Simulation summary

According to r2SCAN, tetragonal Au₂CaY in P4/mmm has an energy above the hull (EAH) of 31 meV/atom, an atomization energy per atom of 4.14 eV/atom, a DOS at the Fermi level of 0.65 per eV per atom, an unrenormalised electronic heat capacity coefficient of 6.16 mJ/(mol K²), a density of 9.27 g/cm^3 and a ΔE_f with SOC of -0.898 eV/atom.

According to r2SCAN, orthorhombic CoSn₃V₁₂ in Pmmm has an energy above the hull (EAH) of 63 meV/atom, an atomization energy per atom of 4.50 eV/atom, a DOS at the Fermi level of 1.02 per eV per atom, an unrenormalised electronic heat capacity coefficient of 38.2 mJ/(mol K²), a density of 7.27 g/cm^3 and a ΔE_f with SOC of -0.088 eV/atom.

According to PET-MAD, harmonic, on a structure that the potential relaxed and DFT didn't, orthorhombic La₂MgPtSe₅ in Pnma has an upper edge divided by lower edge of the lowest-frequency gap in the phonon spectrum computed with a machine-learning force field (1 without a gap) of 1, a vibrational zero-point energy calculated with a machine learning force field of 24.4 meV/atom and a S_vib (298 K, MLIP) of 351.9 J/(mol K).

At the r2SCAN level, hexagonal MgNb₃S₆ in P6₃22 shows an energy above the hull (EAH) of 0.0 meV/atom, an atomization energy per atom of 5.29 eV/atom, a DOS at the Fermi level of 0.34 per eV per atom, an unrenormalised electronic heat capacity coefficient of 8.1 mJ/(mol K²) and a density of 4.35 g/cm^3.